{"formula": "CuS4YZr", "sg": "Imma", "xc": "r2SCAN", "average phonon frequency ⟨ω⟩ [cm^-1]": 198, "Debye temperature from the mean phonon frequency [K]": 381, "largest phonon band gap [cm^-1]": 0, "zero-point energy correction [meV per atom]": 36.9, "gravimetric heat capacity at constant volume (298 K) [kJ/(kg K)]": 0.430}
{"formula": "IrO6Sc2", "sg": "P4_2/mnm", "xc": "r2SCAN", "average phonon frequency of the Sc atoms [cm^-1]": 255, "average phonon frequency of the Ir atoms [cm^-1]": 205, "average phonon frequency of the O atoms [cm^-1]": 438}
{"formula": "Ca2InPd2", "sg": "C2/c", "xc": "r2SCAN", "average phonon frequency of the Ca atoms [cm^-1]": 151, "average phonon frequency of the Pd atoms [cm^-1]": 106, "average phonon frequency of the In atoms [cm^-1]": 115}
{"formula": "Bi2F12Zn", "sg": "P-1", "xc": "r2SCAN+rVV10", "average phonon frequency of the Bi atoms [cm^-1]": 151, "average phonon frequency of the Zn atoms [cm^-1]": 186, "average phonon frequency of the F atoms [cm^-1]": 295}
{"formula": "LiNb2O5", "sg": "Cmcm", "xc": "r2SCAN", "average phonon frequency of the Li atoms [cm^-1]": 307, "average phonon frequency of the Nb atoms [cm^-1]": 246, "average phonon frequency of the O atoms [cm^-1]": 421}
{"formula": "podlesnoite (BaC2Ca2F2O6)", "xc": "r2SCAN", "average phonon frequency of the Ba atoms [cm^-1]": 94, "average phonon frequency of the Ca atoms [cm^-1]": 228, "average phonon frequency of the C atoms [cm^-1]": 1014, "average phonon frequency of the O atoms [cm^-1]": 500, "average phonon frequency of the F atoms [cm^-1]": 241}